DFT results

Compound, Symmetry, Functional, Isochoric heat capacity (50 K) [J/(mol K)], Isochoric heat capacity (100 K) [J/(mol K)], Isochoric heat capacity (200 K) [J/(mol K)], Isochoric heat capacity (298 K) [J/(mol K)], Isochoric heat capacity (600 K) [J/(mol K)], Isochoric heat capacity (1000 K) [J/(mol K)]
C6H8CdCl2N2, #11, r2SCAN+rVV10, 55, 101, 158, 203, 308, 374
CuYBaS3, #63, r2SCAN, 44.4, 91.8, 129.0, 139.8, 147.0, 148.8
ZnP3O9, #9, r2SCAN, 39, 91, 166, 212, 278, 306
Ir2CaBa3O9, #15, r2SCAN, 82, 162, 260, 308, 354, 366
In3Sc2YSe6, #12, r2SCAN+rVV10, 139, 229, 277, 289, 296, 299
Bi2Rb, #227, r2SCAN+rVV10, 57.6, 69.9, 73.5, 74.1, 74.7, 74.7
NiTb2BaO5, #71, r2SCAN+U, 42.3, 97.2, 160.2, 188.1, 214.2, 220.5
FeIrBr6, P-31c, r2SCAN+U+rVV10, 76.8, 142.4, 181.6, 191.2, 197.6, 198.4
Cs2CaEuBi2, P-4m2, r2SCAN+rVV10, 103.8, 133.2, 145.2, 147.6, 149.4, 149.4
Zn2SrBaO2Se2, #156, r2SCAN, 64.0, 120.8, 165.6, 181.6, 194.4, 197.6
ZnK3H5, #140, r2SCAN, 52.2, 90.0, 124.2, 148.5, 189.0, 207.9
CoTiP2O8, #2, r2SCAN+U, 23, 72, 148, 193, 258, 282
Te2SO7, #31, r2SCAN+rVV10, 38, 83, 139, 174, 221, 238
FeVSb, #216, r2SCAN, 15.0, 40.8, 63.0, 69.0, 73.2, 74.4
In6Ca2BaO12, #174, r2SCAN, 69, 189, 353, 428, 496, 514
Nb3MnS6, #182, r2SCAN, 33, 102, 187, 218, 241, 246
C7H5N, #7, r2SCAN+rVV10, 32, 56, 88, 122, 203, 254
YbFrCl3, #221, r2SCAN+rVV10, 70.0, 99.5, 116.5, 120.5, 123.5, 124.5
KNaSi2O5, P21/c, r2SCAN, 29.7, 72.0, 124.2, 154.8, 197.1, 213.3
AgPdO5P, #2, r2SCAN, 30.4, 66.4, 114.4, 142.4, 179.2, 191.2
CuBiOTe, #129, r2SCAN, 44.4, 69.6, 88.0, 94.0, 98.4, 99.2
Ti5PtBa6O18, #156, r2SCAN, 114, 276, 495, 600, 702, 732
CsCuO, Cmcm, r2SCAN+rVV10, 31.5, 46.5, 59.1, 65.7, 72.0, 73.8
MgLu2S4 thiospinel, -, r2SCAN, 39.9, 93.1, 143.5, 159.6, 170.8, 172.9